First-principles data

ZrTi4Ni in P4/mmm, no. 123 was studied in r²SCAN, where its 400–700 nm absorption cross section per volume of a sphere in water in the small-particle limit equals 15 μm²/μm³ and its 700–1350 nm absorption cross section per volume of a sphere in water in the small-particle limit equals 3.8 μm²/μm³.

MgRhPdZn in F-43m, no. 216 was studied in r²SCAN, where its 400–700 nm absorption cross section per volume of a sphere in water in the small-particle limit equals 19 μm²/μm³ and its 700–1350 nm absorption cross section per volume of a sphere in water in the small-particle limit equals 6.1 μm²/μm³.

Within r²SCAN, Pt3Cu4 in Imm2, no. 44 is found to have a 400–700 nm absorption cross section per volume of a sphere in water in the small-particle limit of 17 μm²/μm³ and a 700–1350 nm absorption cross section per volume of a sphere in water in the small-particle limit of 3.5 μm²/μm³.

Within r²SCAN, Ba3Ru2O7 in I4/mmm, no. 139 is found to have a 400–700 nm absorption cross section per volume of a sphere in water in the small-particle limit of 4.8 μm²/μm³ and a 700–1350 nm absorption cross section per volume of a sphere in water in the small-particle limit of 20 μm²/μm³.

Y2Ru3Pt in R-3m, no. 166 was studied in r²SCAN, where its 400–700 nm absorption cross section per volume of a sphere in water in the small-particle limit equals 11 μm²/μm³ and its 700–1350 nm absorption cross section per volume of a sphere in water in the small-particle limit equals 2.5 μm²/μm³.

Within r²SCAN, HfAuSi in C2/m, no. 12 is found to have a 400–700 nm absorption cross section per volume of a sphere in water in the small-particle limit of 13 μm²/μm³ and a 700–1350 nm absorption cross section per volume of a sphere in water in the small-particle limit of 5.2 μm²/μm³.

Within r²SCAN, YRuGa in Pnma, no. 62 is found to have a 400–700 nm absorption cross section per volume of a sphere in water in the small-particle limit of 16 μm²/μm³ and a 700–1350 nm absorption cross section per volume of a sphere in water in the small-particle limit of 5.0 μm²/μm³.

LaAu4Ge2 in P42/mnm, no. 136 was studied in r²SCAN, where its 400–700 nm absorption cross section per volume of a sphere in water in the small-particle limit equals 16 μm²/μm³ and its 700–1350 nm absorption cross section per volume of a sphere in water in the small-particle limit equals 4.8 μm²/μm³.

CaMg3Zn4 in Pmma, no. 51 was studied in r²SCAN, where its 400–700 nm absorption cross section per volume of a sphere in water in the small-particle limit equals 12 μm²/μm³ and its 700–1350 nm absorption cross section per volume of a sphere in water in the small-particle limit equals 2.2 μm²/μm³.

Hf3CuBi in C2/m, no. 12 was studied in r²SCAN, where its 400–700 nm absorption cross section per volume of a sphere in water in the small-particle limit equals 15 μm²/μm³ and its 700–1350 nm absorption cross section per volume of a sphere in water in the small-particle limit equals 5.1 μm²/μm³.

Ti4SnC2As in P-6m2, no. 187 was studied in r²SCAN, where its 400–700 nm absorption cross section per volume of a sphere in water in the small-particle limit equals 13 μm²/μm³ and its 700–1350 nm absorption cross section per volume of a sphere in water in the small-particle limit equals 5.0 μm²/μm³.

Within r²SCAN, Pd2Ge3 in Pnma, no. 62 is found to have a 400–700 nm absorption cross section per volume of a sphere in water in the small-particle limit of 12 μm²/μm³ and a 700–1350 nm absorption cross section per volume of a sphere in water in the small-particle limit of 3.9 μm²/μm³.

Y4PtAl in F-43m, no. 216 was studied in r²SCAN, where its 400–700 nm absorption cross section per volume of a sphere in water in the small-particle limit equals 19 μm²/μm³ and its 700–1350 nm absorption cross section per volume of a sphere in water in the small-particle limit equals 5.7 μm²/μm³.

Within r²SCAN, MgHf4Ru5 in P4/mmm, no. 123 is found to have a 400–700 nm absorption cross section per volume of a sphere in water in the small-particle limit of 11 μm²/μm³ and a 700–1350 nm absorption cross section per volume of a sphere in water in the small-particle limit of 6.4 μm²/μm³.

La2PdCu3 in Fmmm, no. 69 was studied in r²SCAN, where its 400–700 nm absorption cross section per volume of a sphere in water in the small-particle limit equals 22 μm²/μm³ and its 700–1350 nm absorption cross section per volume of a sphere in water in the small-particle limit equals 4.9 μm²/μm³.

Ca5Cu2Ag in I4/mcm, no. 140 was studied in r²SCAN, where its 400–700 nm absorption cross section per volume of a sphere in water in the small-particle limit equals 50 μm²/μm³ and its 700–1350 nm absorption cross section per volume of a sphere in water in the small-particle limit equals 4.5 μm²/μm³.

Sr3Pd2As4 in C2/m, no. 12 was studied in r²SCAN, where its 400–700 nm absorption cross section per volume of a sphere in water in the small-particle limit equals 13 μm²/μm³ and its 700–1350 nm absorption cross section per volume of a sphere in water in the small-particle limit equals 5.8 μm²/μm³.

Within r²SCAN, YPdZn in C2/m, no. 12 is found to have a 400–700 nm absorption cross section per volume of a sphere in water in the small-particle limit of 26 μm²/μm³ and a 700–1350 nm absorption cross section per volume of a sphere in water in the small-particle limit of 4.3 μm²/μm³.

LaZr4S8 in R-3m was studied in r²SCAN, where its 400–700 nm absorption cross section per volume of a sphere in water in the small-particle limit equals 11 μm²/μm³ and its 700–1350 nm absorption cross section per volume of a sphere in water in the small-particle limit equals 17 μm²/μm³.

TiMo2GaC2 in P63/mmc, no. 194 was studied in r²SCAN, where its 400–700 nm absorption cross section per volume of a sphere in water in the small-particle limit equals 10 μm²/μm³ and its 700–1350 nm absorption cross section per volume of a sphere in water in the small-particle limit equals 4.5 μm²/μm³.

Within r²SCAN, VMo2Si in P42/mmc, no. 131 is found to have a 400–700 nm absorption cross section per volume of a sphere in water in the small-particle limit of 8.7 μm²/μm³ and a 700–1350 nm absorption cross section per volume of a sphere in water in the small-particle limit of 3.1 μm²/μm³.

Ba2Mg in P4/mmm was studied in r²SCAN, where its 400–700 nm absorption cross section per volume of a sphere in water in the small-particle limit equals 36 μm²/μm³ and its 700–1350 nm absorption cross section per volume of a sphere in water in the small-particle limit equals 10 μm²/μm³.

Within r²SCAN, La2Ir9Al16 in Immm, no. 71 is found to have a 400–700 nm absorption cross section per volume of a sphere in water in the small-particle limit of 16 μm²/μm³ and a 700–1350 nm absorption cross section per volume of a sphere in water in the small-particle limit of 6.0 μm²/μm³.

Within r²SCAN, PdAg2Au in I4/mmm, no. 139 is found to have a 400–700 nm absorption cross section per volume of a sphere in water in the small-particle limit of 25 μm²/μm³ and a 700–1350 nm absorption cross section per volume of a sphere in water in the small-particle limit of 5.6 μm²/μm³.